Simulation summary

When K₃NiO₂ (P4₂/mnm, No. 136) is calculated with r2SCAN meta-GGA, the electron occupation of the 3p subshell per potassium atom is 5.9, the centroid of the occupied K 3p PDOS (E_VBM = 0) is -14.97 eV, the electron occupation of the 3d subshell per nickel atom is 8.5, the centroid of the occupied Ni 3d PDOS (E_VBM = 0) is -1.90 eV, the electron occupation of the 2p subshell per oxygen atom is 5.2 and the centroid of the occupied O 2p PDOS (E_VBM = 0) is -3.46 eV. When MgRh2As (P4/mmm) is calculated with r2SCAN meta-GGA, the electron occupation of the 4d subshell per rhodium atom is 8.5, the occupied Rh 4d band center relative to the Fermi level is -2.75 eV, the electron occupation of the 4s subshell per arsenic atom is 1.7, the occupied As 4s band center relative to the Fermi level is -12.37 eV, the electron occupation of the 4p subshell per arsenic atom is 3.6 and the occupied As 4p band center relative to the Fermi level is -5.20 eV. When Sr₂SnGe₂ (Cmmm, No. 65) is calculated with r2SCAN meta-GGA, the electron occupation of the 4p subshell per germanium atom is 3.3 and the occupied Ge 4p band center relative to the Fermi level is -2.75 eV. We ran r2SCAN meta-GGA on Sc₂ZrRh₅Ge₂ (P4/mbm, No. 127) and found that its electron occupation of the 3d subshell per scandium atom is 1.7, its occupied Sc 3d band center relative to the Fermi level is -2.46 eV, its electron occupation of the 4d subshell per zirconium atom is 2.8, its occupied Zr 4d band center relative to the Fermi level is -2.73 eV, its electron occupation of the 4d subshell per rhodium atom is 8.4 and its occupied Rh 4d band center relative to the Fermi level is -2.93 eV. When Hf4MoAu3 (P4/mmm) is calculated with r2SCAN meta-GGA, the electron occupation of the 5d subshell per hafnium atom is 3.0, the occupied Hf 5d band center relative to the Fermi level is -2.38 eV, the electron occupation of the 4d subshell per molybdenum atom is 5.5, the occupied Mo 4d band center relative to the Fermi level is -1.65 eV, the electron occupation of the 5d subshell per gold atom is 9.5 and the occupied Au 5d band center relative to the Fermi level is -5.44 eV. When Zr₄Mo₂Sn₃C₃ (C2/c, No. 15) is calculated with r2SCAN meta-GGA, the electron occupation of the 5p subshell per tin atom is 2.7, the occupied Sn 5p band center relative to the Fermi level is -3.40 eV, the electron occupation of the 2p subshell per carbon atom is 3.2 and the occupied C 2p band center relative to the Fermi level is -4.20 eV. When GdRh₃B₂ (P6/mmm, No. 191) is calculated with r2SCAN meta-GGA, the electron occupation of the 5d subshell per gadolinium atom is 2.1, the occupied Gd 5d band center relative to the Fermi level is -2.89 eV, the electron occupation of the 4f subshell per gadolinium atom is 7.1, the occupied Gd 4f band center relative to the Fermi level is -5.15 eV, the electron occupation of the 4d subshell per rhodium atom is 8.2 and the occupied Rh 4d band center relative to the Fermi level is -3.38 eV. When NiPt₂In₄ (R3̄m, No. 166) is calculated with r2SCAN meta-GGA, the electron occupation of the 3d subshell per nickel atom is 8.9, the occupied Ni 3d band center relative to the Fermi level is -1.37 eV, the electron occupation of the 5d subshell per platinum atom is 9.0, the occupied Pt 5d band center relative to the Fermi level is -3.40 eV, the electron occupation of the 5s subshell per indium atom is 1.2 and the occupied In 5s band center relative to the Fermi level is -5.60 eV. We ran r2SCAN meta-GGA on TaNbNi₂B₂ (Amm2, No. 38) and found that its electron occupation of the 5d subshell per tantalum atom is 4.0, its occupied Ta 5d band center relative to the Fermi level is -3.52 eV, its electron occupation of the 4d subshell per niobium atom is 4.2, its occupied Nb 4d band center relative to the Fermi level is -3.36 eV, its electron occupation of the 3d subshell per nickel atom is 8.8 and its occupied Ni 3d band center relative to the Fermi level is -2.03 eV. When K₄NaCu₃F₁₂ (Im3̄m, No. 229) is calculated with r2SCAN meta-GGA, the electron occupation of the 3p subshell per potassium atom is 6.0, the centroid of the occupied K 3p PDOS (E_VBM = 0) is -11.66 eV, the electron occupation of the 3d subshell per copper atom is 9.0, the centroid of the occupied Cu 3d PDOS (E_VBM = 0) is -2.98 eV, the electron occupation of the 2p subshell per fluorine atom is 5.7 and the centroid of the occupied F 2p PDOS (E_VBM = 0) is -3.68 eV. We ran r2SCAN meta-GGA on CuMg14AlO16 (P4/mmm) and found that its electron occupation of the 3d subshell per copper atom is 9.9, its centroid of the occupied Cu 3d PDOS (E_VBM = 0) is -1.27 eV, its electron occupation of the 3p subshell per aluminum atom is 0.7, its centroid of the occupied Al 3p PDOS (E_VBM = 0) is -8.16 eV, its electron occupation of the 2p subshell per oxygen atom is 5.5 and its centroid of the occupied O 2p PDOS (E_VBM = 0) is -6.20 eV. We ran r2SCAN+U on U2O(PO4)2 (Cmce) and found that its electron occupation of the 6d subshell per uranium atom is 1.4, its centroid of the occupied U 6d PDOS (E_VBM = 0) is -5.25 eV, its electron occupation of the 5f subshell per uranium atom is 2.7, its centroid of the occupied U 5f PDOS (E_VBM = 0) is -0.92 eV, its electron occupation of the 3p subshell per phosphorus atom is 1.0 and its centroid of the occupied P 3p PDOS (E_VBM = 0) is -6.97 eV. We ran r2SCAN meta-GGA on NaBaPO₄ (P3m1, No. 156) and found that its electron occupation of the 5p subshell per barium atom is 5.9, its centroid of the occupied Ba 5p PDOS (E_VBM = 0) is -10.41 eV, its electron occupation of the 3p subshell per phosphorus atom is 1.1, its centroid of the occupied P 3p PDOS (E_VBM = 0) is -4.64 eV, its electron occupation of the 2p subshell per oxygen atom is 5.2 and its centroid of the occupied O 2p PDOS (E_VBM = 0) is -2.36 eV. When Hf₆CuSn₂ (P6̄2m, No. 189) is calculated with r2SCAN meta-GGA, the electron occupation of the 5p subshell per tin atom is 3.0 and the occupied Sn 5p band center relative to the Fermi level is -2.86 eV. We ran r2SCAN meta-GGA on MgIn (I41/amd) and found that its electron occupation of the 5s subshell per indium atom is 1.5, its occupied In 5s band center relative to the Fermi level is -5.28 eV, its electron occupation of the 5p subshell per indium atom is 2.7 and its occupied In 5p band center relative to the Fermi level is -3.02 eV. We ran r2SCAN+rVV10 on C13H15Fe2O6PS2 (P-1) and found that its electron occupation of the 3p subshell per phosphorus atom is 2.4, its centroid of the occupied P 3p PDOS (E_VBM = 0) is -3.86 eV, its electron occupation of the 2p subshell per oxygen atom is 4.4, its centroid of the occupied O 2p PDOS (E_VBM = 0) is -5.90 eV, its electron occupation of the 3p subshell per sulfur atom is 4.2 and its centroid of the occupied S 3p PDOS (E_VBM = 0) is -2.84 eV. When K₄Pu₃HfS₈ (R3̄m, No. 166) is calculated with r2SCAN+rVV10, the electron occupation of the 3p subshell per sulfur atom is 4.8 and the occupied S 3p band center relative to the Fermi level is -3.94 eV. When tungsten bronze K₂LaNb₅O₁₅ is calculated with r2SCAN meta-GGA, the electron occupation of the 3p subshell per potassium atom is 6.0, the centroid of the occupied K 3p PDOS (E_VBM = 0) is -11.56 eV, the electron occupation of the 5d subshell per lanthanum atom is 1.1, the centroid of the occupied La 5d PDOS (E_VBM = 0) is -2.74 eV, the electron occupation of the 4f subshell per lanthanum atom is 0.2 and the centroid of the occupied La 4f PDOS (E_VBM = 0) is -1.55 eV. When Zr3Fe4Ge4 (Immm) is calculated with r2SCAN meta-GGA, the electron occupation of the 4p subshell per germanium atom is 3.2 and the occupied Ge 4p band center relative to the Fermi level is -3.63 eV. We ran r2SCAN meta-GGA on potassium monosilicide (P4̄3n, No. 218) and found that its electron occupation of the 3p subshell per potassium atom is 6.0, its centroid of the occupied K 3p PDOS (E_VBM = 0) is -14.82 eV, its electron occupation of the 3p subshell per silicon atom is 3.1 and its centroid of the occupied Si 3p PDOS (E_VBM = 0) is -1.82 eV. When LaPtGa₂Ge (I4mm, No. 107) is calculated with r2SCAN meta-GGA, the electron occupation of the 4p subshell per germanium atom is 2.7 and the occupied Ge 4p band center relative to the Fermi level is -3.17 eV. When PrCuO₂ (R3̄m, No. 166) is calculated with r2SCAN meta-GGA, the electron occupation of the 5d subshell per praseodymium atom is 1.2, the centroid of the occupied Pr 5d PDOS (E_VBM = 0) is -3.39 eV, the electron occupation of the 3d subshell per copper atom is 9.5, the centroid of the occupied Cu 3d PDOS (E_VBM = 0) is -1.07 eV, the electron occupation of the 2p subshell per oxygen atom is 5.0 and the centroid of the occupied O 2p PDOS (E_VBM = 0) is -3.29 eV. We ran r2SCAN meta-GGA on La₅Au₂Ga (I4/mcm, No. 140) and found that its electron occupation of the 5d subshell per lanthanum atom is 2.2, its occupied La 5d band center relative to the Fermi level is -1.56 eV, its electron occupation of the 4f subshell per lanthanum atom is 0.1, its occupied La 4f band center relative to the Fermi level is -1.30 eV, its electron occupation of the 5d subshell per gold atom is 9.5 and its occupied Au 5d band center relative to the Fermi level is -5.02 eV. We ran r2SCAN+rVV10 on C6H5N3O3 (P21/c) and found that its electron occupation of the 2p subshell per nitrogen atom is 2.9 and its centroid of the occupied N 2p PDOS (E_VBM = 0) is -5.31 eV.